DFT results

| compound | space group | functional | static k value |
|---|---|---|---|
| In(IO3)2(OH)·H2O | P-1 | r2SCAN and r2SCAN+rVV10 | 10 |
| half-Heusler ErAuSn | F-43m | r²SCAN | 20 |